Compound	Space group	System	Theory	Remark	m_e* [m_0]
Ag2CdSnSTe3	Cm	50% unlike-species pairs, Cm ordering	LAK	-	0.10
P4N6O	Pnnm	-	r2SCAN	-	0.63
ordered Si0.75Ge0.25S2	P1	-	HSE06+D3(BJ)	-	0.82
cobalt tantalate	P4_2/mnm	-	r2SCAN+U	-	2.30
GaAs5Se6Te3	P3m1	-	r2SCAN+D3(BJ)	doubtful: the gap is so narrow that the bands may be inverted	0.30
Na2CaMnAl2(PO4)2(OH)2F4	P-1	-	r2SCAN+U	-	0.51
strontium yttrium oxide	Pnma	-	HSE06 with spin-orbit coupling where it matters, over all directions	-	0.77
Li2CdFeF6	P1	-	r2SCAN+U	-	0.58
BaRh2Ge4S6	Pbca	-	r2SCAN	-	0.70
strontium orthogermanate	Fddd	-	r2SCAN	-	0.42
SrOF	C2/m	-	LDA	-	1.01
manganese carbonate	Pnma	-	r2SCAN+U	-	1.80
Sc3O3(PO4)	R3m	-	r2SCAN	-	4.30
Sn2Ta2O7	C2/m	-	PBEsol	-	1.29
CsRb2OCl	Amm2	-	r2SCAN+rVV10	-	0.43
Ba2Cu2Cd2Te5	C2/m	-	r2SCAN	-	0.19